Formula  Symmetry  Method  Result
CaNi3ZnC  P6/mmm, no. 191  DFT (r2SCAN)  unit cell volume (Z = 2) 150.8 Å³
NiWO4  P2/c, no. 13  DFT (PBEsol)  unit cell volume 124.7 Å³; number of formula units Z 2
Al2S3  R-3m  vdW-DF-cx  cell volume V (hexagonal axes, Z = 3) 274.2 Å³
Pb2ThXeO4  P4/mmm, no. 123  r²SCAN+rVV10  volume of the unit cell (Z = 1) 179.8 Å³
InAs  I4/m  DFT (PBEsol)  volume of the conventional unit cell 366.1 Å³; number of formula units Z 8
BeHBO3  P21, no. 4  DFT (r2SCAN)  unit cell volume (12 atoms) 83.88 Å³
LiIrS2  R-3m, no. 166  PET-MAD-S 1.6 (machine-learned potential)  volume of the unit cell (hexagonal axes, Z = 3) 191.2 Å³
CaMg2Bi2  P-3m1  PET-OMAD-S+D3(BJ) (machine-learned potential)  cell volume (5 atoms) 139.5 Å³
CsRbAu2O2  Immm  MACE-MPA-0 (machine-learned potential)  unit-cell volume (24 atoms) 646.9 Å³
Ti4GaAlN2  P-6m2, no. 187  PET-OMAD-S (machine-learned potential)  cell volume 102.0 Å³; number of formula units Z 1
B2 CdAu  Pm-3m, no. 221  MACE-MPA-0 (machine-learned potential)  unit cell volume 38.86 Å³; number of formula units Z 1; volume per atom 19.43 Å³
HfPdSb  P-62m  CHGNet 0.3.0 (machine-learned potential)  volume of the conventional unit cell (Z = 3) 175.5 Å³
Ag2OsCl6  R-3, no. 148  r²SCAN+rVV10  cell volume (hexagonal axes, Z = 3) 596.2 Å³; volume per atom 22.08 Å³
Bi3SbSe2Te4  Pm, no. 6  MACE-MPA-0+D3(BJ) (machine-learned potential)  cell volume V 316.0 Å³; number of formula units Z 1
WRe4C3  P-6m2, no. 187  DFT (PBEsol)  volume of the unit cell 88.96 Å³; number of atoms in the cell 8
AlNb2Mo3  P2/m, no. 10  SG4  conventional cell volume 95.42 Å³; number of formula units Z 1